With HSE06 hybrid DFT, we obtain for IrCo<sub>3</sub>Ge<sub>4</sub> in C2/m a unit cell volume of 218.5 Å³, a number of atoms in the cell of 16 and a volume per atom of 13.65 Å³.

With MACE-MPA-0 (machine-learned potential), we obtain for Ni<sub>3</sub>PtCo<sub>2</sub> in R-3m a unit cell volume (hexagonal axes, Z = 6) of 426.5 Å³ and a volume per atom of 11.85 Å³.

Calculations on InGaNSb in R3m with PET-OMat-S (machine-learned potential) yield a unit cell volume (hexagonal axes, Z = 3) of 268.7 Å³.

With r2SCAN+D3(BJ), we obtain for ferroelectric sodium nitrite a unit cell volume of 101.3 Å³ and a number of atoms in the cell of 8.

Calculations on C15H13AgN8O3 in P-1, #2 with r2SCAN+rVV10 yield a unit cell volume (Z = 2) of 823.2 Å³ and a volume per atom of 10.29 Å³.

With DFT (PBE), we obtain for BiSbTe3 in Cc a unit cell volume (20 atoms) of 714.4 Å³.

With optB88-vdW, we obtain for rhombohedral tungsten disulphide a unit cell volume (hexagonal axes, Z = 3) of 164.6 Å³.

Calculations on In5Ga3Bi8 in C2/m with r2SCAN+SOC yield a unit cell volume of 947.5 Å³ and a number of atoms in the cell of 32.

Calculations on Pu<sub>2</sub>Cs<sub>2</sub>F<sub>7</sub> in Cmmm with r2SCAN meta-GGA yield a unit cell volume (22 atoms) of 472.1 Å³.

Calculations on PbTiO4 in Cmmm with DFT-LDA yield a unit cell volume of 142.6 Å³ and a number of atoms in the cell of 12.

Calculations on In<sub>2</sub>Ag<sub>2</sub>Te<sub>3</sub>Se in C2 with r2SCAN meta-GGA yield a unit cell volume of 520.1 Å³ and a number of formula units Z of 2.

Calculations on In<sub>2</sub>SrSe<sub>4</sub> in Fddd with HSEsol yield a unit cell volume (Z = 32) of 6413 Å³.

Calculations on LiNbSe2 in P31m with r2SCAN meta-GGA yield a unit cell volume (Z = 3) of 228.1 Å³.

Calculations on CABB in Fm-3m with r2SCAN+rVV10 yield a unit cell volume of 1418 Å³ and a number of formula units Z of 4.

With SevenNet-0 (machine-learned potential), we obtain for Sn3HfF10 in Pmmm a unit cell volume of 194.3 Å³ and a number of atoms in the cell of 14.

Calculations on arsenic(III) telluride in P2<sub>1</sub>/c with r2SCAN+rVV10 yield a unit cell volume (Z = 4) of 616.8 Å³.